According to HISS, Ca4MgTe5 (Immm, no. 71) ((001) biaxial strain, ε = -1%) has a calculated smallest valence-to-conduction band gap at the same k-point of 2.939 eV.
According to DFT-r2SCAN, Ba2BiO9Pb2Sc (Cmmm, no. 65) has a calculated smallest valence-to-conduction band gap at the same k-point of 1.384 eV.